Computed values

GaZn2Ge (space group R3m) by PET-OMat-S (machine-learned potential) → conventional cell volume (hexagonal axes, 12 atoms) 225.7 Å³, volume per atom 18.81 Å³
CaF₄Nd₂S₂ (space group I4/mmm) by PBE → conventional cell volume (18 atoms) 302.8 Å³, volume per atom 16.82 Å³
MoTi (space group Fd-3m) by HSE06 → conventional cell volume 252.1 Å³, number of atoms in the cell 16, volume per atom 15.76 Å³
Co₄Fe₅Ni (space group P4/m) by EAM (force field) → conventional cell volume (10 atoms) 114.0 Å³
S₈TiZr₃ (space group R-3m) by LDA → conventional cell volume (hexagonal axes) 749.5 Å³, number of formula units Z 3, volume per atom 20.82 Å³
YThSbP (space group R3m) by r2SCAN → conventional cell volume (hexagonal axes, Z = 3) 329.0 Å³
Hg₂P₄Sr₃ (space group C2/m) by PBEsol → conventional cell volume (Z = 2) 431.7 Å³
Al₂Ba₄NbO₁₂Ta (space group I4/mmm) by PBE → conventional cell volume (40 atoms) 525.7 Å³, volume per atom 13.14 Å³
BaSTe₂ (space group Cmcm) by optB86b-vdW → conventional cell volume 515.7 Å³, number of atoms in the cell 16
Al₄As₃InSb₂ (space group I-4m2) by SevenNet-0 (machine-learned potential) → conventional cell volume 542.7 Å³, number of formula units Z 2
AsB₁₆O₄₈Rh₁₅ (space group R-3) by B3LYP → conventional cell volume (hexagonal axes) 2232 Å³, number of atoms in the cell 240
LuS₃Y (space group Imm2) by r²SCAN+rVV10 → conventional cell volume (10 atoms) 248.9 Å³
F₃LiPb (space group R3m) by MS1 → conventional cell volume (hexagonal axes) 188.1 Å³, number of atoms in the cell 15
Hg₃MgS₂Se₂ (space group Fmm2) by LDA → conventional cell volume 826.0 Å³, number of atoms in the cell 32
AlIr₂Nb (space group I4/mmm) by r2SCAN → conventional cell volume (Z = 2) 120.1 Å³
As₃CsIn₄S₂ (space group P-4m2) by r²SCAN+rVV10 → conventional cell volume (10 atoms) 287.9 Å³
PbTi₃ (space group P6₃/mmc) by PBEsol → conventional cell volume 143.1 Å³, number of atoms in the cell 8
F₄LiSc (space group R-3m) by PBE → conventional cell volume (hexagonal axes, Z = 3) 206.8 Å³, volume per atom 11.49 Å³
Zn3Se2Te (space group Cc) by r²SCAN+D4 → conventional cell volume (24 atoms) 582.8 Å³
CNTaW (space group Pmm2) by PBE → conventional cell volume (8 atoms) 86.39 Å³
C₆NbTa₂Ti₂V (space group Amm2) by PBEsol → conventional cell volume 247.4 Å³, number of atoms in the cell 24
AgPdPtZn (space group Pmmm) by r2SCAN → conventional cell volume 60.56 Å³, number of formula units Z 1
Pt3Ag2 (space group P-3m1) by LDA → conventional cell volume 76.06 Å³, number of formula units Z 1
BrI₅InNaSr₂ (space group P1) by r2SCAN → conventional cell volume (Z = 1) 438.5 Å³